Li2PuAsN in I4/mcm by DFT (r2SCAN) -> Li-site Vzz -0.194 ×10²¹ V/m², quadrupole asymmetry parameter for lithium 0.03, Li NQCC (absolute value) 0.188 MHz, highest Li NQR frequency 0.094 MHz, As-site Vzz 2.65 ×10²¹ V/m², quadrupole asymmetry parameter for arsenic 0.51
Sc4SeS2 in R-3m by DFT (r2SCAN) -> Se-site Vzz 3.98 ×10²¹ V/m², quadrupole asymmetry parameter for selenium 0.00, S-site Vzz -0.11 ×10²¹ V/m², quadrupole asymmetry parameter for sulfur 0.00, S NQCC (absolute value) 0.185 MHz, highest S NQR frequency 0.093 MHz
YCu2O4 in C2/c by DFT (r2SCAN) -> Y-site Vzz 1.56 ×10²¹ V/m², quadrupole asymmetry parameter for yttrium 0.13
AgGa5Te8 in P-42m by r2SCAN+rVV10 -> Ag-site Vzz -2.19 ×10²¹ V/m², quadrupole asymmetry parameter for silver 0.00